DFT results

Formula & Symmetry & Method & Unit cell volume [Å³] & Number of formula units Z \\
\hline
LaGaSi & I41md & PET-OMAD-S (machine-learned potential) & 260.3 & 4 \\